With r²SCAN+U, we obtain for trigonal CsNaPuCl6 (P-31c) a Pu spin moment magnitude (with SOC) of 3.68 μB and a spin contribution to the total magnetic moment with SOC of 3.86 μB per formula unit. Calculations on tetragonal LiYbO2 (lithium ytterbium oxide) (I41/amd) with r2SCAN yield an Yb spin moment magnitude (with SOC) of 0.86 μB and a spin contribution to the total magnetic moment with SOC of 0.91 μB per formula unit. Calculations on trigonal AcFePtO6 (P312) with r²SCAN+U yield a Fe spin moment magnitude (with SOC) of 2.84 μB. Calculations on monoclinic ScUBr6 (C2/m) with r²SCAN+rVV10 yield a U spin moment magnitude (with SOC) of 2.60 μB.